Calculated properties

Crystal, Symmetry, Theory, Result
Hf2Se5TeZr, "Cm, #8", rVV10, unit cell volume (Z = 2) 485.6 Å³; volume per atom 26.98 Å³
gold copper gallium sulfide AuCu2GaS4, "Ama2, #40", r²SCAN, unit cell volume (Z = 4) 611.2 Å³
lanthanum vanadium oxide LaVO3, "Imma, #74", PBEsol, unit-cell volume (Z = 4) 234.0 Å³; volume per atom 11.70 Å³
Mn4Ni4PtGa intermetallic, "R-3m, #166", r²SCAN, volume of the unit cell (hexagonal axes) 386.7 Å³; number of formula units Z 3; volume per atom 12.89 Å³
copper indium gallium oxide Cu2InGaO4, "P-3m1, #164", r2SCANh, conventional cell volume 97.44 Å³; number of formula units Z 1
La2LuNi2 intermetallic, "Cmmm, #65", r2SCAN+rVV10, cell volume V (Z = 2) 237.5 Å³
orthorhombic LaYO3, Pnma, PET-OMat-S (machine-learned potential), conventional cell volume (Z = 4) 309.2 Å³
tin germanide SnGe3, "P3m1, #156", rev-vdW-DF2, unit cell volume 108.5 Å³; number of formula units Z 1
B6N5P, "Amm2, #38", PBE+D3(BJ), unit cell volume 240.0 Å³; number of formula units Z 2
TlLuS2, P63/mmc, r2SCAN+rVV10, cell volume (8 atoms) 196.2 Å³
I8Pd4SeTe3, "Cm, #8", r2SCAN+D3(BJ), unit-cell volume (32 atoms) 970.9 Å³
Mg3PtGa3Ge2, P-62m, r2SCAN+D3(BJ), unit cell volume (Z = 1) 155.3 Å³
Au2Bi2O2SSe, P4mm, r2SCAN+rVV10, volume of the unit cell (8 atoms) 145.1 Å³; volume per atom 18.14 Å³
Sr3Pd3Ga2Sn intermetallic, "Imm2, #44", r²SCAN, cell volume V (Z = 4) 837.4 Å³
Cd4HgSe5, I-4m2, PBEsol, unit cell volume 565.5 Å³; number of atoms in the cell 20
Mg2Pb4Se5Te, "P-3m1, #164", LDA, cell volume V 309.0 Å³; number of atoms in the cell 12; volume per atom 25.75 Å³
Ag8InSn2 intermetallic, "C2/m, #12", TM, conventional cell volume (22 atoms) 402.6 Å³
RaBi2O6, P-31m, PBEsol, unit cell volume 162.0 Å³; number of formula units Z 1; volume per atom 18.00 Å³
S6Se2Zr, "C2/m, #12", rVV10, unit-cell volume 410.1 Å³; number of atoms in the cell 18
TiRuIrGa intermetallic, "F-43m, #216", TM, conventional cell volume (16 atoms) 222.8 Å³; volume per atom 13.93 Å³
AgAl5 intermetallic, "Pmmm, #47", MACE-MPA-0 (machine-learned potential), conventional cell volume 99.65 Å³; number of formula units Z 1
Y5Co2Au intermetallic, "I4/mcm, #140", r²SCAN, volume of the conventional unit cell 763.5 Å³; number of formula units Z 4
nickel boride NiB, "P63/mmc, #194", PET-OMat-S (machine-learned potential), cell volume V 34.10 Å³; number of formula units Z 2
As2Ga3N, "Cc, #9", PBEsol, unit-cell volume (24 atoms) 434.5 Å³
lithium bismuth selenide LiBiSe2, "R-3m, #166", PBEsol, "volume of the unit cell (hexagonal axes, Z = 3) 281.6 Å³; volume per atom 23.46 Å³"
strontium calcium silicide Sr3Ca3Si10, "C2, #5", PBEsol, cell volume 705.2 Å³; number of formula units Z 2
BiO6SbSc2, "R3, #146", WC, cell volume V (hexagonal axes) 402.5 Å³; number of formula units Z 3
yttrium palladium silicide Y3Pd2Si3, "Cmcm, #63", r²SCAN, unit cell volume 628.5 Å³; number of atoms in the cell 32
nickel germanide Ni2Ge3, "P-3m1, #164", SevenNet-l3i5 (machine-learned potential), volume of the unit cell 73.35 Å³; number of atoms in the cell 5
Pd3In2Sn3 intermetallic, "R-3m, #166", r2SCAN+rVV10+SOC, volume of the conventional unit cell (hexagonal axes) 483.7 Å³; number of atoms in the cell 24
BC2Cl2F9O6, "C2, #5", r2SCAN+D4, volume of the unit cell 606.4 Å³; number of formula units Z 2
Mo2Pd3 intermetallic, "I4/mmm, #139", r²SCAN, cell volume 149.6 Å³; number of formula units Z 2